Computed values

Co1 In1 O6 Sr3 (R-3c, #167), at 300 K; r²SCAN+U; a-axis lattice thermal conductivity of a single 100 nm grain: 3.7 W m⁻¹ K⁻¹; b-axis lattice thermal conductivity of a single 100 nm grain: 3.7 W m⁻¹ K⁻¹; c-axis lattice thermal conductivity of a single 100 nm grain: 6.3 W m⁻¹ K⁻¹
MoSe2/In2Se3-down vdW heterojunction; r²SCAN+rVV10 with HSE06 band edges (remark: this method failed a lab check: barrier for holes); valence band offset ΔEv (positive if lower in MoSe2): 0.124 eV
orthorhombic SrRuO3(010)/AlB2-type YSi2(10-10) junction; r²SCAN+rVV10; work of separation W_sep: 3.30 J m⁻²; shortest nearest-neighbor distance across the interface: 1.66 Å; contact potential across the interface: 0.37 eV
La2ScSi2 (P4/mbm); r2SCAN meta-GGA; DOS at EF: 0.59 per eV per atom
Ag1 Bi1 Te2 (R-3m, #166), holes; r²SCAN + spin-orbit coupling (remark: The undoped crystal's own electrons and holes change the coefficient by 10 μV/K or more up to 10²⁰ per cm³ at 300 K, up to 10²⁰ at 600 K and up to 10²¹ at 900 K, and the second set's often at heavier doping and lower temperature too. Those values hang on the overlap, and on giving electrons and holes the same relaxation time. r2SCAN can close a real gap. HSE06 gives these bands a gap of 0.15 eV); peak thermoelectric power factor per relaxation time at 300 K: 51 ×10¹⁰ W/(m K² s); peak thermoelectric power factor per relaxation time at 600 K: 110 ×10¹⁰ W/(m K² s); peak thermoelectric power factor per relaxation time at 900 K: 160 ×10¹⁰ W/(m K² s)
Ni1 Pt3 (100) surface (P4/mmm, #123), outermost layer a half layer of Pt, subsurface NiPt; r2SCAN meta-GGA; surface energy per unit area: 2.07 J m⁻²
Br7 Nb3 S1 (P3m1, #156), S vacancy (VS); DD-RSH-CAM (remark: further charges may be stable); (0/+1) thermodynamic transition level above the valence band edge: 0.71 eV; (0/+1) thermodynamic transition level below the conduction band edge: 1.32 eV
B2 N3 Ni2 Y3 (I4/mmm, #139); r2SCAN meta-GGA; average partial charge on yttrium by Bader partitioning: 1.93 e; average partial charge on nickel by Bader partitioning: -0.20 e; average partial charge on boron by Bader partitioning: 0.44 e; average partial charge on nitrogen by Bader partitioning: -2.09 e
Hf1 N1 Ti1 (P3m1, #156); r2SCAN meta-GGA; Drude plasma energy ħΩ_p: 3.88 eV; rms Fermi velocity ⟨v_F²⟩^(1/2): 3.08 ×10⁵ m/s; resistivity–mean free path product (ρλ): 11.3 ×10⁻¹⁶ Ω m²; smallest principal plasma frequency: 3.81 eV; Drude plasma energy (maximum over directions): 4.01 eV; ρλ product along the best axis: 10.7 ×10⁻¹⁶ Ω m²
ZnSiSb2 (I-42d), C on Sb's site; r²SCAN+rVV10 with HSE06 band edges; (-1/0) thermodynamic transition level above the valence band edge: 0.01 eV; (-1/0) thermodynamic transition level below the conduction band edge: 1.16 eV
Nb3Rh2Au (P4/mmm); r2SCAN meta-GGA; average partial charge on niobium by Bader partitioning: 1.00 e; average partial charge on rhodium by Bader partitioning: -1.03 e; average partial charge on gold by Bader partitioning: -0.94 e
Mo2Fe3Si (P4332), (210) surface; r2SCAN meta-GGA; surface energy per unit area: 2.83 J m⁻²